Computed values

Au₃In₂Sc₂ in R-3m, #166; N12; unit-cell volume (hexagonal axes) 437.2 Å³; number of formula units Z 3
Co₂Fe₃Y in P6/mmm, #191; DFT-r2SCAN; unit cell volume (6 atoms) 87.06 Å³
Ag₂MgS₄Si in I-42m, #121; optB88-vdW; unit cell volume 355.3 Å³; number of formula units Z 2; volume per atom 22.21 Å³
AlCaPt₂Sr in Imm2, #44; DFT-PBEsol; volume of the unit cell 220.0 Å³; number of formula units Z 2; volume per atom 22.00 Å³
C₂GeSi in P-6m2, #187; r²SCAN+rVV10; unit cell volume 60.60 Å³; number of formula units Z 1; volume per atom 15.15 Å³
W5MoAl2 in P-4m2; r²SCAN+SOC; volume of the conventional unit cell 122.6 Å³; number of formula units Z 1; volume per atom 15.33 Å³
HfO₆Zr₂ in I4₁/amd, #141; DFT-r2SCAN; unit-cell volume (Z = 4) 512.6 Å³
Cd₄Hg₂Se₅Te in P3m1, #156; SevenNet-l3i5 (machine-learned potential); volume of the conventional unit cell 375.4 Å³; number of formula units Z 1
Li₃P in P6/mmm, #191; DFT-PBE; unit cell volume (Z = 1) 79.87 Å³
SrCa5Zn6 in Cmmm; DFT-PBEsol; cell volume V (24 atoms) 581.5 Å³
CSiTaW in R3m, #160; DFT-PBEsol; volume of the conventional unit cell (hexagonal axes) 160.2 Å³; number of atoms in the cell 12
Co₅Nb₂NiTi₂ in P4/mmm, #123; DFT-PBE; volume of the conventional unit cell (Z = 1) 132.4 Å³
AuLaTe₂ in Pc, #7; DFT-r2SCAN; unit cell volume 303.7 Å³; number of formula units Z 2
FFeMoO₄ in C2/c, #15; r²SCAN+U; unit cell volume 403.2 Å³; number of formula units Z 4
LuO₄V in P2/c, #13; DFT-PBEsol; volume of the conventional unit cell 129.6 Å³; number of formula units Z 2
As₆C₆FeMn₂ in P-31m, #162; DFT-HSE06; unit-cell volume (Z = 1) 324.6 Å³; volume per atom 21.64 Å³
Ni3Fe in R-3m; PET-OMat-S (machine-learned potential); cell volume V (hexagonal axes) 131.7 Å³; number of atoms in the cell 12
O₄PtSn in C2/m, #12; r²SCAN+rVV10; unit cell volume (Z = 2) 144.1 Å³
HfNTa in P4/nmm, #129; DFT-PBE; conventional cell volume 87.67 Å³; number of formula units Z 2; volume per atom 14.61 Å³
Br₆K₂Se in Fm-3m, #225; DFT (LDA); cell volume 1023 Å³; number of formula units Z 4
Mg₄SSn₂Te₅ in P3m1, #156; DFT-r2SCAN; cell volume V 324.6 Å³; number of atoms in the cell 12
CCrMoN in P3m1, #156; DFT-PBEsol; unit-cell volume (Z = 2) 72.16 Å³; volume per atom 9.021 Å³
Bi₄Ca₂Rh₃ in Fmmm, #69; DFT-r2SCAN; conventional cell volume 882.0 Å³; number of atoms in the cell 36
Al₃Fe₂Th in Cmmm, #65; DFT-r2SCAN; unit cell volume (12 atoms) 205.6 Å³; volume per atom 17.13 Å³